At the SevenNet-l3i5 (machine-learned potential) level, Ni5Ge [Cmmm] shows a lowest optical phonon at the zone centre (negative if imaginary) of 140.0 cm⁻¹.

At the PET-OMat-S (machine-learned potential) level, CuAl [Pnma] (on the lattice of AuAl) shows a lowest optical phonon at the zone centre (negative if imaginary) of 46.37 cm⁻¹.